Calculated properties

compound & symmetry & system & functional & remark & result \\
\hline
bcc Ra(100)/SiO2(001) (P4_12_12) interface & - & - & r²SCAN+rVV10 & - & shortest interatomic distance across the interface 2.66 Å; dipole potential step across the interface -2.14 eV \\
β-magnesium molybdate & C2/m & holes & HSE06 with spin–orbit coupling & The holes are so heavy that they may hop rather than move in bands, which the calculation assumes & Seebeck coefficient at 300 K and a carrier concentration of 1e+18 cm⁻³ 724 uV/K; Seebeck coefficient at 300 K and a carrier concentration of 1e+19 cm⁻³ 526 uV/K; Seebeck coefficient at 300 K and a carrier concentration of 1e+20 cm⁻³ 329 uV/K; Seebeck coefficient at 300 K and a carrier concentration of 1e+21 cm⁻³ 139 uV/K \\
Co2Ni & I4_1/amd & - & r²SCAN & - & calculated energy gap 0.0 eV \\
KCaAlF6 & Imma & - & r²SCAN & - & volume per atom 14 Å³ per atom \\
KLaTe2 & R-3m & F-on-Te substitution, in the growth that favours it most & r²SCAN+rVV10 with HSE06 band edges & - & defect formation energy at the valence band maximum (q = +1) -0.73 eV; defect formation energy at the valence band maximum (q = 0) 1.42 eV \\
Na3PaHf2Te6 & P-1 & - & r²SCAN+rVV10 & - & average QTAIM charge of Na 0.85 e; average QTAIM charge of Pa 1.74 e; average QTAIM charge of Hf 1.63 e; average QTAIM charge of Te -1.26 e \\
Ge5Se6 & C2/m & S-on-Se substitution (site 1 of 2), 5.56% S & PBEsol & - & density of electronic states g(E) within roughly 0.4 eV on either side of the Fermi level 0.409 states/eV per atom \\
Zr5Si2As2 & Cmce & - & r²SCAN & - & ħω_p (intraband, unscreened) 2.15 eV; lowest of the three principal unscreened plasma energies 1.72 eV; lowest volume plasmon energy Ep 18.19 eV; solar absorptivity of the opaque material 47 %; luminous transmittance T_lum for a 10 nm thin film 32 %; energy width ΔE of the hyperbolic window 0.00 eV \\